Simulation summary

crystal  space group  case  theory  Seebeck coefficient (1e+18 cm⁻³ doping, 900 K) [uV/K]  Seebeck coefficient (1e+19 cm⁻³ doping, 900 K) [uV/K]  Seebeck coefficient (1e+20 cm⁻³ doping, 900 K) [uV/K]  Seebeck coefficient (1e+21 cm⁻³ doping, 900 K) [uV/K]
La4Zr3O12  P-1  electrons  r²SCAN + spin-orbit coupling  -723  -524  -326  -129